We ran r²SCAN+rVV10 on AgBa12Pd5 (space group C2/m) and found that its states at the Fermi level is 0.60 per eV per atom. When Ag6CaSn6 (space group Immm) is calculated with r2SCAN, the states at the Fermi level is 0.33 per eV per atom. When CrGe3Nd (space group P6_3/mmc) is calculated with r2SCAN, the states at the Fermi level is 0.24 per eV per atom. We ran r2SCAN on RuScTi2 (space group Immm) and found that its states at the Fermi level is 0.67 per eV per atom.